Simulation summary

Compound & Symmetry & Method & Result \\
\hline
GaPS2Se2 & P1 & PBEsol & unit cell volume (6 atoms) 142.6 Å³ \\
O2S & P2_12_12_1 & PET-OMat-S+D3(BJ) (machine-learned potential) & unit cell volume 212.9 Å³; number of formula units Z 4; volume per atom 17.74 Å³ \\
CsAc2CuS4 (cesium actinium copper sulfide) & Cmcm & r²SCAN+rVV10 & cell volume V (Z = 4) 927.7 Å³ \\
NbO2I & Pnma & r²SCAN+D4 & cell volume V 313.1 Å³; number of atoms in the cell 16 \\
Sc3Pd2Al2Ga2 intermetallic & Pm & r2SCAN & volume of the unit cell (9 atoms) 158.3 Å³ \\
Cs2RbAu3Sb2 (cesium rubidium gold antimonide) & R-3m & r²SCAN+rVV10 & unit cell volume (hexagonal axes, Z = 3) 847.0 Å³; volume per atom 35.29 Å³ \\
ZrZn2Sb (zirconium zinc antimonide) & I-4m2 & MS-PBEl & volume of the unit cell 147.3 Å³; number of atoms in the cell 8 \\
L10 FePd & - & vdW-DF-cx & unit cell volume (2 atoms) 26.47 Å³ \\
ZrHfN & Pmn21 & MACE-MPA-0 (machine-learned potential) & volume of the conventional unit cell (Z = 2) 94.64 Å³ \\
CaNi2AgZn2 intermetallic & P-3m1 & SevenNet-l3i5 (machine-learned potential) & unit cell volume (6 atoms) 102.6 Å³ \\
Pt2CoAl4 intermetallic & P4/mmm & r²SCAN+rVV10 & unit cell volume 103.4 Å³; number of formula units Z 1; volume per atom 14.77 Å³ \\
Cu5Zn intermetallic & P-3m1 & PBEsol & unit cell volume 70.62 Å³; number of formula units Z 1 \\